Computed values

formula  symmetry  theory  result
PdCd₃  Pm3̄m  MACE-MPA-0 (machine-learned potential)  volume of the unit cell 77.21 Å³; number of atoms in the cell 4
SrCaTi2O6  P4/mmm  PET-OMat-S (machine-learned potential)  cell volume V 120.1 Å³; number of formula units Z 1